{"compound": "AgYO2", "space_group": "P6_3/mmc", "system": "electrons in the conduction band", "method": "HSE06 + spin-orbit coupling", "S (300 K, doping 1e+18 cm⁻³) [μV K⁻¹]": -443, "S (300 K, doping 1e+19 cm⁻³) [μV K⁻¹]": -250, "S (300 K, doping 1e+20 cm⁻³) [μV K⁻¹]": -92}
{"compound": "MgBi2O4", "space_group": "C2/m", "system": "p-type carriers", "method": "HSE06 + spin-orbit coupling", "S (300 K, doping 1e+18 cm⁻³) [μV K⁻¹]": 625, "S (300 K, doping 1e+19 cm⁻³) [μV K⁻¹]": 427, "S (300 K, doping 1e+20 cm⁻³) [μV K⁻¹]": 235, "S (300 K, doping 1e+21 cm⁻³) [μV K⁻¹]": 79}
{"compound": "Cd5Te4S", "space_group": "R3m", "system": "holes", "method": "HSE06 + spin-orbit coupling", "S (300 K, doping 1e+18 cm⁻³) [μV K⁻¹]": 369, "S (300 K, doping 1e+19 cm⁻³) [μV K⁻¹]": 178, "S (300 K, doping 1e+20 cm⁻³) [μV K⁻¹]": 47}
{"compound": "Ti3TeO8", "space_group": "P1", "system": "electrons in the conduction band", "method": "HSE06 + spin-orbit coupling", "S (300 K, doping 1e+18 cm⁻³) [μV K⁻¹]": -723, "S (300 K, doping 1e+19 cm⁻³) [μV K⁻¹]": -525, "S (300 K, doping 1e+20 cm⁻³) [μV K⁻¹]": -328, "S (300 K, doping 1e+21 cm⁻³) [μV K⁻¹]": -139}
{"compound": "Ba2TlSbO6", "space_group": "Fm-3m", "system": "p-type carriers", "method": "HSE06 + spin-orbit coupling", "S (300 K, doping 1e+18 cm⁻³) [μV K⁻¹]": 686, "S (300 K, doping 1e+19 cm⁻³) [μV K⁻¹]": 488, "S (300 K, doping 1e+20 cm⁻³) [μV K⁻¹]": 292, "S (300 K, doping 1e+21 cm⁻³) [μV K⁻¹]": 129}
{"compound": "copper(I) azide (CuN3)", "space_group": "I4_1/amd", "system": "p-type carriers", "method": "r²SCAN + spin-orbit coupling", "remark": "The undoped crystal's own electrons and holes change the coefficient by 10 μV/K or more up to 10¹⁸ per cm³ at 900 K, and the second set's often at heavier doping and lower temperature too. Those values hang on the gap, and on giving electrons and holes the same relaxation time. r2SCAN usually makes a gap too narrow. HSE06 gives these bands a gap of 2.03 eV", "S (300 K, doping 1e+18 cm⁻³) [μV K⁻¹]": 532, "S (300 K, doping 1e+19 cm⁻³) [μV K⁻¹]": 335, "S (300 K, doping 1e+20 cm⁻³) [μV K⁻¹]": 156, "S (300 K, doping 1e+21 cm⁻³) [μV K⁻¹]": 55}
{"compound": "MgCa4F10", "space_group": "I4/m", "system": "p-type carriers", "method": "HSE06 + spin-orbit coupling", "S (300 K, doping 1e+18 cm⁻³) [μV K⁻¹]": 741, "S (300 K, doping 1e+19 cm⁻³) [μV K⁻¹]": 543, "S (300 K, doping 1e+20 cm⁻³) [μV K⁻¹]": 346, "S (300 K, doping 1e+21 cm⁻³) [μV K⁻¹]": 161}
{"compound": "BiSrSbO6", "space_group": "P-31c", "system": "p-type carriers", "method": "r²SCAN + spin-orbit coupling", "remark": "The holes are so heavy that they may hop rather than move in bands, which the calculation assumes", "S (300 K, doping 1e+18 cm⁻³) [μV K⁻¹]": 740, "S (300 K, doping 1e+19 cm⁻³) [μV K⁻¹]": 542, "S (300 K, doping 1e+20 cm⁻³) [μV K⁻¹]": 344, "S (300 K, doping 1e+21 cm⁻³) [μV K⁻¹]": 151}
{"compound": "MoZnCa2O6", "space_group": "P2_1/c", "system": "electrons in the conduction band", "method": "HSE06 + spin-orbit coupling", "S (300 K, doping 1e+18 cm⁻³) [μV K⁻¹]": -642, "S (300 K, doping 1e+19 cm⁻³) [μV K⁻¹]": -445, "S (300 K, doping 1e+20 cm⁻³) [μV K⁻¹]": -256, "S (300 K, doping 1e+21 cm⁻³) [μV K⁻¹]": -113}
{"compound": "double perovskite MgBa2TeO6", "system": "p-type carriers", "method": "HSE06 + spin-orbit coupling", "S (300 K, doping 1e+18 cm⁻³) [μV K⁻¹]": 736, "S (300 K, doping 1e+19 cm⁻³) [μV K⁻¹]": 538, "S (300 K, doping 1e+20 cm⁻³) [μV K⁻¹]": 342, "S (300 K, doping 1e+21 cm⁻³) [μV K⁻¹]": 156}
{"compound": "ScBi3S6", "space_group": "P2_1/m", "system": "electrons in the conduction band", "method": "HSE06 + spin-orbit coupling", "S (300 K, doping 1e+18 cm⁻³) [μV K⁻¹]": -455, "S (300 K, doping 1e+19 cm⁻³) [μV K⁻¹]": -264, "S (300 K, doping 1e+20 cm⁻³) [μV K⁻¹]": -114}
{"compound": "BiCuSF2", "space_group": "Cmcm", "system": "holes", "method": "HSE06 + spin-orbit coupling", "S (300 K, doping 1e+18 cm⁻³) [μV K⁻¹]": 478, "S (300 K, doping 1e+19 cm⁻³) [μV K⁻¹]": 284, "S (300 K, doping 1e+20 cm⁻³) [μV K⁻¹]": 119, "S (300 K, doping 1e+21 cm⁻³) [μV K⁻¹]": 79}